DFT results

cubic Lu<sub>3</sub>CdO in Pm-3m | DFT-r2SCAN | unit cell volume (Z = 1): 99.35 Å³
hexagonal HgZnS<sub>2</sub> in P6<sub>3</sub>mc | DFT (LDA) | unit-cell volume: 171.1 Å³ | number of atoms in the cell: 8 | volume per atom: 21.39 Å³
rhombohedral Mg<sub>3</sub>SeO<sub>6</sub> in R-3 | MACE-MPA-0 (machine-learned potential) | volume of the unit cell (hexagonal axes, 60 atoms): 637.8 Å³
Th3Te in P4/nmm | DFT-r2SCAN | unit-cell volume: 513.9 Å³ | number of formula units Z: 4
trigonal GeWN<sub>2</sub>S in P3m1 | DFT-r2SCAN | cell volume (5 atoms): 69.30 Å³
rhombohedral dysprosium cobaltate (DyCoO<sub>3</sub>) in R-3c | DFT-r2SCAN | unit-cell volume (hexagonal axes): 301.8 Å³ | number of atoms in the cell: 30
rhombohedral Rb<sub>5</sub>LiSbAs in R3m | PET-OMat-S (machine-learned potential) | volume of the conventional unit cell (hexagonal axes): 978.6 Å³ | number of formula units Z: 3
monoclinic Mg<sub>2</sub>HfZrSb<sub>4</sub> in P2/m | PET-MAD-S 1.6 (machine-learned potential) | conventional cell volume (8 atoms): 207.3 Å³ | volume per atom: 25.91 Å³
rhombohedral tungsten(IV) oxide (WO<sub>2</sub>) in R3m | rev-vdW-DF2 | unit cell volume (hexagonal axes): 104.1 Å³ | number of atoms in the cell: 9
tetragonal VTaNbC<sub>3</sub> in I4mm | PET-OMAD-S (machine-learned potential) | volume of the unit cell (Z = 2): 124.6 Å³
CaGe2 in I4/mmm | DFT-PBE | volume of the unit cell: 134.2 Å³ | number of atoms in the cell: 6
Al3GaPAs3 in Pm | DFT-PBEsol | volume of the conventional unit cell: 355.5 Å³ | number of formula units Z: 2 | volume per atom: 22.22 Å³
TiTaNbAl5 in P4/mmm | PET-OMAD-S (machine-learned potential) | conventional cell volume (Z = 1): 127.9 Å³ | volume per atom: 15.99 Å³
monoclinic TiCo<sub>2</sub>PdSi<sub>4</sub> in Pm | SevenNet-0 (machine-learned potential) | conventional cell volume: 107.1 Å³ | number of atoms in the cell: 8 | volume per atom: 13.39 Å³
tetragonal K<sub>4</sub>HBr<sub>3</sub> in P4/mmm | PBE+D3 | unit cell volume (Z = 1): 277.6 Å³ | volume per atom: 34.70 Å³
Rb2CuVO4 in F-43m | DFT-r2SCAN | volume of the conventional unit cell: 596.8 Å³ | number of formula units Z: 4 | volume per atom: 18.65 Å³
tetragonal ScCuGa<sub>5</sub> in P4/mmm | DFT-r2SCAN | cell volume: 116.5 Å³ | number of formula units Z: 1 | volume per atom: 16.65 Å³
tetragonal InGaAlBN<sub>4</sub> in I-4 | HISS | cell volume (Z = 2): 162.9 Å³
tetragonal La<sub>2</sub>ZnAs<sub>4</sub> in I-4m2 | r2SCAN+rVV10 | cell volume: 330.4 Å³ | number of atoms in the cell: 14
orthorhombic RaCaSn in Pnma | DFT-PBE | unit cell volume: 484.1 Å³ | number of atoms in the cell: 12
orthorhombic HfTaZn in Ima2 | DFT-HSE06 | unit cell volume (12 atoms): 216.6 Å³
orthorhombic TiAuZnSn in Pmmm | PET-OMAD-S (machine-learned potential) | cell volume V: 68.05 Å³ | number of formula units Z: 1
Gd3InO6 in Ia-3 | DFT-r2SCAN | volume of the unit cell (80 atoms): 1209 Å³
tetragonal WV<sub>2</sub>O<sub>6</sub> in P4<sub>2</sub>/mnm | MACE-MPA-0 (machine-learned potential) | unit cell volume: 203.6 Å³ | number of atoms in the cell: 18